- Na$_2$AsS$_3$ (space group C2/m, #12): r2SCAN meta-GGA formation energy relative to the convex hull 11 meV/atom, atomization energy per atom 3.16 eV atom⁻¹, crystal density 2.51 g/cm^3
- SrGd$_2$O$_4$ (space group Fd-3m, #227): r2SCAN meta-GGA formation energy relative to the convex hull 26 meV/atom, atomization energy per atom 6.51 eV atom⁻¹, crystal density 6.36 g/cm^3
- tetragonal Sr$_2$NiWO$_6$: r2SCAN+U formation energy relative to the convex hull 0.0 meV/atom, crystal density 6.94 g/cm^3 [experiment: Sr2NiWO6 (tetragonal double perovskite, I4/m): density = 6.97 g/cm³ (powder, nanostructure, 292 K, X-ray density, nanocrystalline, 49 nm crystallites, XRD Rietveld refinement)]
- C$_{14}$H$_8$Br$_2$N$_2$O$_2$Re (space group P-1, #2): r2SCAN+rVV10 formation energy relative to the convex hull 247 meV/atom, atomization energy per atom 5.45 eV atom⁻¹, crystal density 2.73 g/cm^3, formation energy E$_f$ calculated with spin–orbit coupling (SOC) -0.173 eV atom⁻¹
- Mg$_2$NbNi$_3$Sb$_3$ (space group Cc, #9): r2SCAN meta-GGA formation energy relative to the convex hull 0.0 meV/atom, atomization energy per atom 3.99 eV atom⁻¹, crystal density 6.98 g/cm^3, formation energy E$_f$ calculated with spin–orbit coupling (SOC) -0.492 eV atom⁻¹
- PbMn$_2$SnO$_6$ (space group R3, #146): r2SCAN+U formation energy relative to the convex hull 106 meV/atom, crystal density 7.22 g/cm^3, formation energy E$_f$ calculated with spin–orbit coupling (SOC) -1.732 eV atom⁻¹
- Ag$_4$MgO$_6$ (space group R-3m, #166): r2SCAN meta-GGA formation energy relative to the convex hull 88 meV/atom, atomization energy per atom 3.32 eV atom⁻¹, crystal density 5.22 g/cm^3
- CuBe2GaS4 (space group I-42m): r2SCAN meta-GGA formation energy relative to the convex hull 27 meV/atom, atomization energy per atom 4.21 eV atom⁻¹, crystal density 3.53 g/cm^3